ZrTiO4 (space group P4/mmm, No. 123) by r2SCAN -> cell volume V 60.69 Å³, number of atoms in the cell 6, volume per atom 10.11 Å³
beta-TiPt by PBE -> cell volume V (Z = 1) 32.04 Å³